Calculated properties

compound; space group; theory; remark; result
SrMnB2O5; Pbca; HSE06 hybrid DFT; -; highest Mn on-site moment magnitude within atom-centered spheres 4.27 μ_B
Fm-3m Al(100) on I-4 ZnAl2Se4(100); -; r2SCAN+rVV10; this method failed a lab check: work of separation; work of separation 0.537 J/m^2